Computed values

| Compound | Symmetry | Theory | Result |
|---|---|---|---|
| ZrNbC2 | P-3m1 | PBEsol | softest optical mode frequency at q = 0 (negative if unstable) -26.01 cm^-1 |
| CaMg2F6 | I4/mmm | r2SCAN | volume 11 Å3/atom |
| ZrBeB | Pmmm | r2SCAN | total magnetic moment per atom 0.0 μ_B/atom |
| Ir2FeAl | P4/mmm | r2SCAN | computed band gap 0.0 eV |